Simulation summary

Rb2CaSi4O10 [#2] by HSE06 => computed least direct gap 6.10 eV, computed band gap with spin-orbit coupling 6.04 eV
Tl2Ca3Br8 [#12] by HSE06 => computed least direct gap 5.03 eV, computed band gap with spin-orbit coupling 4.59 eV, computed least direct gap with spin-orbit coupling 4.61 eV
MoO(P2O7) [#14] by HSE06 => computed least direct gap 3.14 eV, computed band gap with spin-orbit coupling 3.14 eV
Ba4Pt3O9 [#1] by HSE06 => computed least direct gap 3.49 eV, computed band gap with spin-orbit coupling 3.28 eV, computed least direct gap with spin-orbit coupling 3.34 eV
K2PbUTe4 [P2/m] by HSE06 => computed least direct gap 1.60 eV
K5TiCl8 [Cmmm] by r2SCAN+U+rVV10 => computed least direct gap 1.89 eV
praseodymium scandate [#62], on the r2SCAN structure by r2SCAN0 (remark: 4f levels left out) => computed least direct gap 7.23 eV; vs experimental value: band gap = 4.74 eV
Ba2Mg(BO3)2 [#166] by GW (G0W0 from r2SCAN) => computed least direct gap 7.67 eV, quasiparticle weight at valence top 0.79, quasiparticle weight at conduction bottom 0.86, computed band gap with spin-orbit coupling 7.67 eV, computed least direct gap with spin-orbit coupling 7.67 eV
NaLi2CuH4 [#121] by HSE06 => computed least direct gap 4.35 eV, density 2.16 g/cm³, energy above competing phases 30 meV/atom
K2ZnSnSe4 [#121] by r2SCAN+rVV10 => computed least direct gap 2.34 eV, computed band gap with spin-orbit coupling 2.07 eV
C10H14Cl2N10O [#13] by HSE06 => computed least direct gap 4.45 eV, computed band gap with spin-orbit coupling 4.45 eV
SrCaSi [Pnma] by HSE06 => computed least direct gap 0.86 eV, computed band gap with spin-orbit coupling 0.85 eV